First-principles data

DFT-r2SCAN predicts that CuPt₄Ca₂As₃ (P4̄m2) has a unit-cell volume of 186.1 Å³, a number of atoms in the cell of 10 and a volume per atom of 18.61 Å³.
DFT-PBE gives Na₆SiTe (P6̄m2) a unit cell volume (8 atoms) of 234.3 Å³.
r2SCANh gives Li3VO4 (I-42m) a cell volume of 166.6 Å³ and a number of formula units Z of 2.
DFT-r2SCAN predicts that TiAs (P6₃/mmc) has a cell volume of 138.2 Å³ and a number of formula units Z of 4.
r2SCAN+rVV10 predicts that Sr₃K₂Br₈ (C2/m) has a unit cell volume of 1030 Å³ and a number of atoms in the cell of 26.
BEEF-vdW gives InMgZr₂ (I4/mmm) a cell volume of 177.0 Å³ and a number of atoms in the cell of 8.
DFT-PBEsol gives MoO₃ (P6/mmm) a cell volume of 178.4 Å³, a number of formula units Z of 3 and a volume per atom of 14.87 Å³.
DFT-r2SCAN predicts that BaAuNaTeSe (P2) has a conventional cell volume (Z = 2) of 330.3 Å³ and a volume per atom of 33.03 Å³.
DFT-PBEsol predicts that LaPtPd4 (Cmmm) has a cell volume of 215.8 Å³ and a number of atoms in the cell of 12.
HSEsol predicts that MnPd5 (P-62m) (remark: not the ground state) has a unit cell volume of 87.64 Å³ and a number of formula units Z of 1.
DFT-PBE gives VLi₂Sb (I4/mmm) a cell volume V of 136.8 Å³ and a number of formula units Z of 2.
MACE-MPA-0+D3(BJ) (machine-learned potential) gives Hf2TiSnO8 (P2) a unit cell volume (Z = 1) of 160.5 Å³.